Calculated properties

r²SCAN gives IrCa4 (I41/amd) a luminous transmittance of a 10 nm thick film of 50 %, a width of the photon-energy range with hyperbolic dispersion of 0.00 eV and an average imaginary part of the interband relative permittivity (800–2500 nm) of 32. r²SCAN predicts that CaC6 (R-3m) has a luminous transmittance of a 10 nm thick film of 76 %, a width of the photon-energy range with hyperbolic dispersion of 0.94 eV and an average imaginary part of the interband relative permittivity (800–2500 nm) of 6.4. r²SCAN gives InHgF (P4/nmm) a luminous transmittance of a 10 nm thick film of 26 %, a width of the photon-energy range with hyperbolic dispersion of 0.36 eV and an average imaginary part of the interband relative permittivity (800–2500 nm) of 0.48. r²SCAN predicts that GaAg2Ba (R-3m) has a luminous transmittance of a 10 nm thick film of 51 %, a width of the photon-energy range with hyperbolic dispersion of 0.00 eV and an average imaginary part of the interband relative permittivity (800–2500 nm) of 24. r2SCAN+rVV10 predicts that SnCsI4 (Cmcm) has a luminous transmittance of a 10 nm thick film of 76 %, a width of the photon-energy range with hyperbolic dispersion of 0.50 eV and an average imaginary part of the interband relative permittivity (800–2500 nm) of 2.7.